First-principles data

Within DFT-PBEsol, Tl2Cs2Te2Se (No. 2) is found to have a volume of the unit cell (7 atoms) of 295.3 Å³.